Calculated properties

| Crystal | Method | Valence band step from ZnSb2O6 to BeF2 [eV] | Conduction band step from ZnSb2O6 to BeF2 [eV] |
|---|---|---|---|
| trigonal beryllium fluoride (10-10)/trirutile zinc antimonate (101) | r2SCAN+rVV10 with HSE06 band edges | -2.93 | 5.32 |